Simulation summary

crystal & symmetry & system & functional & result \\
\hline
CrO₂ & Pnma & (101) surface plane, outermost layer O, subsurface O and CrO & r²SCAN & magnetization integrated within the sphere around each topmost Cr atom 1.92 μ_B \\
CsV₂OS₂ & P4/mmm & (102) surface plane, outermost layer half a layer of V, subsurface S & r²SCAN & magnetization integrated within the sphere around each topmost V atom 1.37 μ_B \\